Calculated properties

Compound & Symmetry & Method & Ideal solar cell efficiency for a 0.5 μm thick absorber with direct absorption only [%] \\
\hline
C$_{26}$H$_8$F$_2$N$_4$S$_4$ & P-1 & r2SCAN+rVV10 shifted to the HSE06 gap & 21.7 \\